Computed values

## monolayer GeS on TaN(100)
r²SCAN+rVV10 results
remark: the sheet didn't stay whole
spacing: 2.65 Å
work function of the contact: 3.14 eV
change of vacuum level on adding the sheet: 0.810 eV

## RuAl(110) on SrHfO3(001) (orthorhombic perovskite structure)
r²SCAN+rVV10 results
spacing: 1.82 Å

## TiN(001) on Mo-ended SrMoO3(001) (cubic perovskite structure)
r²SCAN+rVV10 results
spacing: 1.92 Å

## lithiophosphate-structured Li3PO4(110)–Ru(0001) interface
r²SCAN+rVV10 results
spacing: 2.26 Å